Formula	Symmetry	Method	Result
orthorhombic W2Se3Te	No. 31	PBE+D3(BJ)	volume of the conventional unit cell 252.6 Å³; number of formula units Z 2
triclinic AlGaHgTeS2Se	No. 1	r2SCAN meta-GGA	unit cell volume 183.2 Å³; number of formula units Z 1
cubic La3GeN	No. 221	r2SCAN+rVV10	cell volume V 125.4 Å³; number of atoms in the cell 5; volume per atom 25.08 Å³
tetragonal PdPtV6	No. 123	MACE-MPA-0 (machine-learned potential)	unit-cell volume 110.5 Å³; number of atoms in the cell 8
tetragonal Pb2ZnMgAs4	No. 82	DFT-LDA	cell volume 438.5 Å³; number of formula units Z 2
orthorhombic PdLa3Sb2	No. 62	r2SCAN meta-GGA	conventional cell volume 722.6 Å³; number of formula units Z 4
tetragonal AlZn2AgS4	No. 121	r2SCAN meta-GGA	cell volume 326.0 Å³; number of atoms in the cell 16
Li	Fm-3m	DFT (PBEsol)	unit cell volume 80.64 Å³; number of atoms in the cell 4; volume per atom 20.16 Å³
Mg2Hg3O5	Imm2	DFT (PBEsol)	volume of the conventional unit cell (20 atoms) 300.4 Å³
Be4TeO7	F-43m	MACE-MPA-0 (machine-learned potential)	unit cell volume 449.7 Å³; number of atoms in the cell 48
cubic PtCu3	No. 221	DFT (PBE)	volume of the unit cell 52.18 Å³; number of formula units Z 1
Ti2CCl2 MXene	-	r2SCAN+rVV10	unit cell volume (Z = 1) 77.02 Å³
trigonal Pt8Sr8PoTe7O48	No. 149	r2SCANh	volume of the unit cell 1022 Å³; number of atoms in the cell 72
trigonal ZnHgCd4Se6	No. 156	r2SCAN meta-GGA	unit cell volume (Z = 1) 335.3 Å³
orthorhombic Ir2SrBaGe6	No. 38	DFT-LDA	unit cell volume 397.5 Å³; number of formula units Z 2; volume per atom 19.87 Å³
Mg8In2Ga3	Cmmm	r2SCAN meta-GGA	volume of the conventional unit cell 596.7 Å³; number of atoms in the cell 26
tetragonal Al5CoRu5Nb	No. 119	r2SCAN meta-GGA	unit cell volume 322.1 Å³; number of atoms in the cell 24
rhombohedral CuAgBr2	No. 160	PET-MAD-S 1.6 (machine-learned potential)	unit cell volume (hexagonal axes) 310.9 Å³; number of formula units Z 3
rock-salt lanthanum monoselenide	-	vdW-DF3-opt2	volume of the conventional unit cell 222.6 Å³; number of atoms in the cell 8
tetragonal WVC	No. 119	PET-MAD-S 1.6 (machine-learned potential)	unit cell volume (Z = 4) 140.6 Å³; volume per atom 11.72 Å³
hexagonal NiVSi	No. 194	DFT (PBEsol)	volume of the conventional unit cell (6 atoms) 70.25 Å³
AlB2-type tantalum diboride	No. 191	DFT (PBEsol)	volume of the unit cell 27.09 Å³; number of atoms in the cell 3
rhombohedral Sn2FeLiO6	No. 146	r2SCAN meta-GGA	unit cell volume (hexagonal axes, Z = 3) 332.0 Å³
monoclinic Hg3ZnCd2Mg2Te8	No. 8	DFT (PBE)	volume of the unit cell 1123 Å³; number of formula units Z 2